{"compound": "YFe2Al", "space_group": "Pmma", "method": "DFT (r2SCAN)", "average Bader charge of Y [e]": 1.53, "average Bader charge of Fe [e]": -0.67, "average Bader charge of Al [e]": -0.19}
{"compound": "NaPb2MnBr8", "space_group": "#10", "method": "r2SCAN+U+rVV10", "magnetization [T]": 0.13, "spin polarization ratio at the Fermi level [%]": 64}
{"compound": "BiAsO4", "space_group": "P21/c", "method": "r2SCAN shifted to the HSE06 gap with spin–orbit coupling", "refractive index at 589 nm for light polarized along b": 2.17, "refractive index n for 589 nm light polarised normal to (001)": 2.19, "RI at 589 nm (along a)": 2.23, "experiment": "refractive index = 2.2 (rooseveltite, at 589 nm)"}
{"compound": "Rb2AlH5", "space_group": "P4/mmm", "method": "DFT (r2SCAN)", "bulk modulus K [GPa]": 21}